Calculated properties

Compound; Space group; Method; Result
La4Co2PdAuC2; I4/mmm; GGA-PBEsol; "unit cell volume (20 atoms) 399.3 Å³; volume per atom 19.96 Å³"
tetragonal NbRuPtTi; P4mm; LDA; "unit cell volume 60.15 Å³; number of atoms in the cell 4"
zincblende BeSe; F-43m; GGA-PBEsol; unit cell volume (8 atoms) 135.4 Å³
orthorhombic CsPbBr3; -; GGA-PBEsol; "unit cell volume 734.4 Å³; number of formula units Z 4"
hexagonal GdAsO3; P63/mmc; HSE; "unit cell volume 141.5 Å³; number of atoms in the cell 10"
rhombohedral HfMoC2; R-3m; PET-OMat-S (machine-learned potential); unit cell volume (hexagonal axes, 12 atoms) 135.8 Å³
tetragonal YbCu2P2; I4/mmm; r²SCAN; unit cell volume (Z = 2) 151.7 Å³
orthorhombic Rb2PdF3Br; Amm2; r2SCAN0; "unit cell volume 314.3 Å³; number of atoms in the cell 14; volume per atom 22.45 Å³"
cubic CO2; Fm-3m; rev-vdW-DF2; "unit cell volume (Z = 4) 89.97 Å³; volume per atom 7.497 Å³"
hexagonal EuIn2; P63/mmc; r²SCAN; "unit cell volume 169.0 Å³; number of atoms in the cell 6; volume per atom 28.16 Å³"
orthorhombic NiRh14Zn; Amm2; r²SCAN; unit cell volume (Z = 2) 433.9 Å³
orthorhombic MnFe2PdB2; Cmm2; SevenNet-l3i5 (machine-learned potential); unit cell volume (24 atoms) 240.6 Å³
monoclinic LaYTa2O8; P2; GGA-PBEsol; unit cell volume (Z = 1) 154.2 Å³
orthorhombic Mg3HfTi2Ag6; Cmmm; GGA-PBEsol; "unit cell volume (24 atoms) 419.6 Å³; volume per atom 17.48 Å³"
NbWSe2Te2; P3m1; SCAN+rVV10; unit cell volume (6 atoms) 142.1 Å³
zincblende SnGe; -; MACE-MPA-0 (machine-learned potential); "unit cell volume 227.8 Å³; number of formula units Z 4"
CsAgCl2; Cmcm; r2SCAN+rVV10; "unit cell volume 463.5 Å³; number of formula units Z 4"
trigonal MgCd2S3; P-3m1; BEEF-vdW; "unit cell volume (6 atoms) 121.0 Å³; volume per atom 20.17 Å³"
TaVWC2; R3m; GGA-PBE; unit cell volume (hexagonal axes, 15 atoms) 173.5 Å³
RbZn2Sb2; I4/mmm; r²SCAN; "unit cell volume 289.6 Å³; number of formula units Z 2"
tetragonal Y4Rh2Zn; P4/mmm; r²SCAN; "unit cell volume (Z = 1) 163.1 Å³; volume per atom 23.30 Å³"
triclinic InGaAsP; P1; GGA-PBE; "unit cell volume 399.6 Å³; number of atoms in the cell 16; volume per atom 24.98 Å³"
cubic MgO; Fm-3m; r²SCAN; "unit cell volume 74.80 Å³; number of atoms in the cell 8; volume per atom 9.350 Å³"
Sn3N4; I-43d; GGA-PBEsol; unit cell volume (Z = 4) 409.4 Å³
PtAg2; C2/m; r2SCAN+rVV10; unit cell volume (18 atoms) 292.0 Å³
orthorhombic Ta3NbC4; Cmmm; MACE-MPA-0 (machine-learned potential); unit cell volume (16 atoms) 180.0 Å³
monoclinic Cu2HgSiSSe3; Cm; HSE; unit cell volume (Z = 2) 350.4 Å³
La2Ni4AlSi3; P-4m2; r²SCAN; "unit cell volume 163.8 Å³; number of atoms in the cell 10"
tetragonal BaPr2PtO5; P4/mbm; r²SCAN; "unit cell volume 278.5 Å³; number of formula units Z 2; volume per atom 15.47 Å³"
RbK2H2F; I4/mmm; GGA-PBEsol; "unit cell volume 262.7 Å³; number of atoms in the cell 12"
WMo3N6; P6322; r²SCAN; "unit cell volume 214.4 Å³; number of formula units Z 2"
Na3MnSb2; I-42d; r²SCAN; "unit cell volume 687.4 Å³; number of atoms in the cell 24"